First-principles data

At the r2SCAN level, Na4CdTl3 (P-4m2) shows a reflectance (450 nm) of 66 %, a reflectance (550 nm) of 68 %, a reflectance (633 nm) of 67 % and a reflectance (650 nm) of 67 %.